Cd4Ga2O7 [No. 194]
functional: r²SCAN
unit cell volume (Z = 2): 354.4 Å³

Ta3Mo5 [No. 139]
functional: GGA-PBEsol
unit cell volume: 257.1 Å³
number of formula units Z: 2
volume per atom: 16.07 Å³

NaLiCdTiO4 [No. 82]
functional: SevenNet-l3i5+D3(BJ) (machine-learned potential)
unit cell volume (16 atoms): 215.3 Å³
volume per atom: 13.45 Å³

monoclinic WO3 [P21/c]
functional: vdW-DF3-opt2
unit cell volume: 420.5 Å³
number of atoms in the cell: 32

AgSeF6 [No. 225]
functional: PET-MAD-S 1.6 (machine-learned potential)
unit cell volume (Z = 4): 577.5 Å³
volume per atom: 18.05 Å³

Mg2Si2AsP3 [C2]
functional: HSE
unit cell volume (16 atoms): 342.7 Å³
volume per atom: 21.42 Å³

Co6NiPtSi8 [R3]
functional: DFT-LDA
unit cell volume (hexagonal axes, Z = 3): 521.3 Å³
volume per atom: 10.86 Å³

KMgAs [P4/nmm]
functional: r²SCAN
unit cell volume (Z = 2): 160.6 Å³